Calculated properties

ordered In0.4Al0.6Sb (space group Imm2)
functional: PET-MAD-S 1.6 (machine-learned potential)
unit cell volume (20 atoms): 631.0 Å³

rock-salt zinc sulphide
functional: CHGNet 0.3.0 (machine-learned potential)
volume of the unit cell: 133.8 Å³
number of formula units Z: 4

barium hexafluorostannate (space group F-43m)
functional: DFT-r2SCAN
volume of the unit cell: 569.0 Å³
number of atoms in the cell: 32
volume per atom: 17.78 Å³

Nb2NiS4Se2 (space group C2/m)
functional: rVV10
conventional cell volume (18 atoms): 366.4 Å³

GaNbZr (space group P4/nmm)
functional: r2SCAN+D3(BJ)-ATM
conventional cell volume: 112.5 Å³
number of formula units Z: 2
volume per atom: 18.75 Å³

Ga4In3N7 (space group R3m)
functional: DFT-PBEsol
cell volume V (hexagonal axes): 451.2 Å³
number of atoms in the cell: 42
volume per atom: 10.74 Å³

ZnCd5S4Te2 (space group Cm)
functional: CAM-B3LYP
volume of the conventional unit cell: 663.9 Å³
number of atoms in the cell: 24
volume per atom: 27.66 Å³

FeBa4O5 (space group Immm)
functional: r2SCAN+U
cell volume V (Z = 2): 381.8 Å³
volume per atom: 19.09 Å³

Li2NaSe8S (space group Imm2)
functional: MACE-MPA-0 (machine-learned potential)
remark: doubtful: it relaxed to a cell whose proportions differ from the given one's by over 8%
conventional cell volume: 609.4 Å³
number of formula units Z: 2
volume per atom: 25.39 Å³

Li2O (space group Fm-3m)
functional: rigid-ion Morse (force field)
cell volume V: 98.83 Å³
number of atoms in the cell: 12

GaCo4CuO8 (space group F-43m)
functional: DFT-r2SCAN
unit-cell volume: 519.7 Å³
number of atoms in the cell: 56

Ni2Co3Al5 (space group P-6m2)
functional: PET-OMat-S (machine-learned potential)
conventional cell volume: 133.3 Å³
number of atoms in the cell: 10

Fe7Co2 (space group P-31m)
functional: EAM (force field)
volume of the conventional unit cell: 104.3 Å³
number of formula units Z: 1

W3TaSe5Te3 (space group Pm)
functional: DFT (LDA)
cell volume V (12 atoms): 260.4 Å³

GaZnHfMg (space group Pmmm)
functional: DFT-HSE06
volume of the conventional unit cell: 70.51 Å³
number of atoms in the cell: 4

Ga3In2P3As2 (space group Cm)
functional: PET-OMAD-S+D3(BJ) (machine-learned potential)
cell volume: 449.3 Å³
number of formula units Z: 2

Sn3RbAs3 (space group Pnma)
functional: r2SCAN+rVV10
conventional cell volume (Z = 4): 838.6 Å³
volume per atom: 29.95 Å³

GeWO4 (space group P213)
functional: DFT-HSE06
cell volume V (24 atoms): 460.3 Å³
volume per atom: 19.18 Å³

PdCs2S2 (space group Cmc21)
functional: DFT-HSE06
volume of the conventional unit cell (20 atoms): 606.1 Å³

NbTaLi2O6 (space group R3)
functional: DFT-PBEsol
unit cell volume (hexagonal axes): 314.8 Å³
number of formula units Z: 3
volume per atom: 10.49 Å³

lithium chlorosulfonate (space group C2/m)
functional: DFT-r2SCAN
cell volume V: 412.6 Å³
number of formula units Z: 4

Cu3Ag (space group C2/m)
functional: DFT-r2SCAN
volume of the conventional unit cell (Z = 2): 104.2 Å³

CoCrGe (space group P63/mmc)
functional: DFT-PBEsol
conventional cell volume: 70.90 Å³
number of formula units Z: 2

PdAgO2 (space group Pmna)
functional: HSE12s+SOC
conventional cell volume: 105.9 Å³
number of atoms in the cell: 8